Computed values

At the PBEsol level, MgZnSe2 in P-4m2 shows a volume of the conventional unit cell of 96.85 Å³, a number of formula units Z of 1 and a volume per atom of 24.21 Å³. At the r2SCAN level, Na3LuF6 in P-1 shows a volume of the conventional unit cell (Z = 2) of 250.0 Å³. At the r2SCAN level, Zr4Ga3Ge in Pmm2 shows a volume of the conventional unit cell (8 atoms) of 152.6 Å³ and a volume per atom of 19.08 Å³. At the PBE+D3(BJ) level, Sn2VSe3Te3 in P3m1 shows a volume of the conventional unit cell of 230.0 Å³ and a number of atoms in the cell of 9. According to r2SCAN, Hf3ZrN4 in Pm-3m has a volume of the conventional unit cell of 93.00 Å³ and a number of formula units Z of 1. According to PET-MAD-S 1.6 (machine-learned potential), Si4GeSn3 in Pm has a volume of the conventional unit cell (8 atoms) of 204.9 Å³. According to r2SCAN, SnAu5 in F-43m has a volume of the conventional unit cell (24 atoms) of 473.8 Å³ and a volume per atom of 19.74 Å³. According to r2SCAN, NaSr2Y(CN2)4 in P-1 has a volume of the conventional unit cell (16 atoms) of 238.1 Å³. At the PBEsol level, Ta3NbC4 in I4/mmm shows a volume of the conventional unit cell (16 atoms) of 175.3 Å³. At the PBEsol level, Y2TiIn2 in Immm shows a volume of the conventional unit cell (10 atoms) of 252.3 Å³. At the SCAN+rVV10 level, 2H-AuAlO2 in P63/mmc shows a volume of the conventional unit cell (8 atoms) of 87.61 Å³ and a volume per atom of 10.95 Å³. At the r2SCAN level, In2GaAsSb2 in Imm2 shows a volume of the conventional unit cell of 368.8 Å³, a number of formula units Z of 2 and a volume per atom of 30.74 Å³. At the PBEsol level, KRb2BP2 in I4/mmm shows a volume of the conventional unit cell of 415.7 Å³ and a number of formula units Z of 2. At the PET-MAD-S 1.6 (machine-learned potential) level, TaNb2CN2 in P-6m2 shows a volume of the conventional unit cell (Z = 1) of 66.58 Å³. According to MACE-MPA-0 (machine-learned potential), GaAl6NSb6 in Cm has a volume of the conventional unit cell (28 atoms) of 739.8 Å³ and a volume per atom of 26.42 Å³. According to PBEsol, YCuIn2 in I4/mmm has a volume of the conventional unit cell (16 atoms) of 331.5 Å³. According to PBEsol, Co4InO8 in F-43m has a volume of the conventional unit cell (Z = 4) of 539.9 Å³ and a volume per atom of 10.38 Å³. At the mBEEF level, HfTi5Si4 in P4/m shows a volume of the conventional unit cell of 154.1 Å³ and a number of formula units Z of 1. At the PBE level, Au4InSb in F-43m shows a volume of the conventional unit cell of 505.7 Å³ and a number of formula units Z of 4. According to rigid-ion Morse (force field), SnGe2SiO8 in Pmmm has a volume of the conventional unit cell (12 atoms) of 117.4 Å³. According to r2SCAN, V2Cu3Pd3 in Fmmm has a volume of the conventional unit cell of 438.9 Å³, a number of atoms in the cell of 32 and a volume per atom of 13.71 Å³. According to r2SCAN, CaGdTiNbO7 in Imma has a volume of the conventional unit cell of 544.7 Å³, a number of formula units Z of 4 and a volume per atom of 12.38 Å³. According to r2SCAN, Pt3Ga2GeSi3 in Pmmn has a volume of the conventional unit cell (Z = 2) of 300.1 Å³. According to r2SCAN, Ni2SeTe2 in P-1 has a volume of the conventional unit cell of 206.1 Å³ and a number of formula units Z of 2.